Computed values

According to r2SCAN+rVV10 shifted to the HSE06 gap, Cs2LiInBi2 (Ibam, #72) has a refractive index in the long-wavelength limit of 3.13, an electronic dielectric constant of 9.78, a 589 nm refractive index of 3.79, a birefringence Δn at long wavelengths of 0.359, a birefringence (λ = 589 nm) of 0.486 and a direct absorption onset at α = 1 μm⁻¹ of 1.14 eV.
According to r2SCAN shifted to the HSE06 gap, LaMnN3 (P-1) has a refractive index in the long-wavelength limit of 3.23, an electronic dielectric constant of 10.4, a 589 nm refractive index of 3.92, a birefringence Δn at long wavelengths of 1.124, a birefringence (λ = 589 nm) of 2.302 and a direct absorption onset at α = 1 μm⁻¹ of 1.60 eV.